Simulation summary

At the rev-vdW-DF2 level, antimony selenide iodide (R3̄m, #166) shows a net moment per formula unit of 0.00 μB.
At the r2SCAN meta-GGA level, VCo₃Al₂ (P4/mmm, #123) (remark: other calculations of this phase find no net moment) shows a total spin moment of 2.31 μB/formula unit.